Calculated properties

Calculations on a (001)-oriented orthorhombic Zn5Ag5Na2 surface (space group Pmmm) with RPBE (remark: relaxed again to a volume 10% larger than its try's) yield a nitrogen adsorption energy calculated with the RPBE functional of 1.09 eV.
Calculations on CoAl2Cr3S8 (space group R3m) with r2SCAN shifted to the HSE06 gap yield a RI at 589 nm (polarization ⊥ c) of 3.23 and a n_c(589 nm) of 3.15.
Calculations on orthorhombic CeRbBr3 (space group Pnma) with r2SCAN+U yield an E_hull of 10 meV/atom and a ρ of 4.46 g cm⁻³.
With r2SCAN, we obtain for orthorhombic Ir4Sc3P4 (space group Immm) a mean Sc Bader volume of 10.2 Å3, a mean Ir Bader volume of 18.2 Å3 and a mean P Bader volume of 15.7 Å3.